First-principles data

Calculations on Ti4Fe4CoIr3In4 in P-43m with DFT (r2SCAN) (remark: doubtful: the cell and its end members may not have kept one structure) yield an energy of mixing from TiFeIrIn and TiFeCoIn in the F-43m structure of -28.65 meV/atom.
Calculations on Y2ScInN4 in Cmmm, No. 65 with DFT (PBEsol) yield a lowest optical phonon at the zone centre (negative if imaginary) of 86.53 cm⁻¹.
Calculations on SrSc4Ni5 in P4/mmm with DFT (r2SCAN) yield an interband ε2 (3 eV) of 10 and an interband ε2 (5 eV) of 9.0.
Calculations on Ir3Si4 in Pnma, No. 62 (600 K) with DFT (r2SCAN) yield a median free path (heat carriers) of 20 nm, a median speed (heat carriers) of 2.4 km/s and a median lifetime (heat carriers) of 8.3 ps.
Calculations on Ti6Si2B in P-62m, No. 189 with DFT (r2SCAN) yield a shear modulus of 112 GPa and a Young's modulus of 272 GPa.
With DFT (r2SCAN), we obtain for YNbO2(SeO3)2 in Cmce, No. 64 a volume of 13.6 Å³/atom.
Calculations on P on S's site in KAuS5 in Ibam (site 16k at 0.21 0.18 0.11) with r²SCAN with HSE06 band edges yield a transition level above valence band (+1/0) of 0.83 eV, a transition level below conduction band (+1/0) of 1.79 eV, a transition level above valence band (0/-1) of 1.56 eV and a transition level below conduction band (0/-1) of 1.06 eV.
Calculations on M'-YTaO4 in P2/c, No. 13 with DFT (r2SCAN) yield a strongest Raman line of 815 cm-1, a strongest Raman line percent of area of 28, a strongest Raman line efficiency of 200 ×10⁻⁹ per cm per sr, a total Raman efficiency of 730 ×10⁻⁹ per cm per sr and a mean electronic permittivity of 4.30.
Calculations on the (110) facet of La2O in P4/mmm, No. 123 (slab thickness = 12.8 Å) with DFT (PBEsol) yield a work function of 2.41 eV.
Calculations on the (111) facet of Pt3In7 in Im-3m, No. 229 (top layer In, then Pt3In3) with DFT (r2SCAN) yield a work function of 3.99 eV.
Calculations on holes in AgAsS2 in R-3, No. 148 with HSE06 with spin–orbit coupling yield a highest power factor over relaxation time (300 K) of 25 ×10¹⁰ W/(m K² s), a highest power factor over relaxation time (600 K) of 38 ×10¹⁰ W/(m K² s) and a highest power factor over relaxation time (900 K) of 44 ×10¹⁰ W/(m K² s).
With DFT (r2SCAN), we obtain for a dilute Mn solute in D03 Cu3Al (remark: it replaces Cu; with a chemical potential of -0.06 eV for the replaced atom) a heat of solution from its element of -0.02 eV.
With r²SCAN+rVV10, we obtain for a neutral Se vacancy in beta-SnSe in Cmcm (Se-rich) (remark: Another defect let the crystal relax to a form that is 6 meV per atom lower, so the crystal is unstable at 0 K, and these numbers are for the undistorted form) a defect formation energy of 2.35 eV.
With DFT (r2SCAN), we obtain for LaMgCu2 in P63/mmc a mean Bader charge (La) of 1.26 e, a mean Bader charge (Mg) of 1.37 e and a mean Bader charge (Cu) of -1.32 e.
With r²SCAN+rVV10, we obtain for Fm-3m Mg2Ge(110) on F-43m GaSb(110) a work of separation of 1.44 J/m², a shortest distance across of 2.53 Å and an interface dipole of -0.542 eV.
Calculations on CuF3 in P6322 (at 300 K) with DFT (r2SCAN) yield a lattice thermal conductivity of 16 W/(m K), an isotopically pure lattice thermal conductivity of 16 W/(m K), a lattice thermal conductivity in 100 nm grains of 10 W/(m K), a lattice thermal diffusivity of 4.9 mm²/s, an isochoric heat capacity of 3.23 MJ/(m³ K) and a heat capacity weighted anharmonic linewidth percent of frequency of 1.0.